DFT results

| Crystal | Space group | Theory | Reflectance (λ = 450 nm) [%] | Reflectance (λ = 550 nm) [%] | Reflectance (λ = 633 nm) [%] | Reflectance (λ = 650 nm) [%] |
|---|---|---|---|---|---|---|
| Ca4IrSn8 | Pmm2 | r2SCAN | 53 | 60 | 67 | 68 |
| monoclinic Ca3Pt7Si4 | C2/m | r2SCAN | 49 | 47 | 52 | 53 |
| monoclinic Y4AsPS2 | P2/m | r2SCAN | 24 | 16 | 4 | 3 |
| tetragonal HfNbSi2As2 | P4mm | r2SCAN | 52 | 48 | 45 | 44 |